Task: estimate the r²SCAN result for Cd2Ge2AsP3 (C2, no. 5).
Answer: implicit (volume expansion) part of the temperature derivative of the energy gap at 300 K -0.09 meV/K, zero-point lattice expansion (ZPLE) contribution to the band gap ZPR -29 meV and thermal expansion (TE) correction to the static-lattice bandgap at 300 K -41 meV

Task: estimate the r²SCAN result for Ga3AlN4 (Pm).
Answer: temperature coefficient of the band gap at 300 K -0.41 meV/K, zero-point renormalization of the band gap -285 meV, total bandgap shift (zero-point + thermal) at 300 K -348 meV, ΔEg (0 K → 300 K) -63 meV and average electronic contribution to the dielectric constant 5.10

Task: estimate the r²SCAN result for NiAs-type BaO (P63/mmc, no. 194).
Answer: implicit (volume expansion) part of the temperature derivative of the energy gap at 300 K -0.04 meV/K, zero-point lattice expansion (ZPLE) contribution to the band gap ZPR -5 meV and thermal expansion (TE) correction to the static-lattice bandgap at 300 K -13 meV

Q: What does r²SCAN give for FeAsTe (P21/c)?
A: The implicit (volume expansion) part of the temperature derivative of the energy gap at 300 K is -0.04 meV/K, the zero-point lattice expansion (ZPLE) contribution to the band gap ZPR is -7 meV and the thermal expansion (TE) correction to the static-lattice bandgap at 300 K is -15 meV.

Q: What does r²SCAN give for HfO2 (Pca21, no. 29)?
A: The temperature coefficient of the band gap at 300 K is -0.74 meV/K, the zero-point renormalization of the band gap is -525 meV, the total bandgap shift (zero-point + thermal) at 300 K is -642 meV, the ΔEg (0 K → 300 K) is -117 meV and the average electronic contribution to the dielectric constant is 4.70.
When HfO2 (phase not stated) is measured, the electronic permittivity is 4 (refractive index squared).

Q: What does r²SCAN give for Al2Ca3O6 (I4/mmm, no. 139)?
A: The electron-phonon contribution to the band gap temperature coefficient at 300 K (fixed lattice) is -0.49 meV/K, the electron-phonon zero-point renormalization of the band gap (fixed lattice) is -539 meV and the electron-phonon renormalization of the band gap at 300 K (fixed lattice) is -601 meV.

Q: What does r²SCAN give for SnZn2SiAs4 (I-4, no. 82)?
A: The temperature coefficient of the band gap at 300 K is -0.37 meV/K, the zero-point renormalization of the band gap is -61 meV, the total bandgap shift (zero-point + thermal) at 300 K is -135 meV, the ΔEg (0 K → 300 K) is -74 meV and the average electronic contribution to the dielectric constant is 12.10.

Q: What does r²SCAN give for enargite-type Cu3PS4?
A: The implicit (volume expansion) part of the temperature derivative of the energy gap at 300 K is -0.06 meV/K, the zero-point lattice expansion (ZPLE) contribution to the band gap ZPR is -15 meV and the thermal expansion (TE) correction to the static-lattice bandgap at 300 K is -26 meV.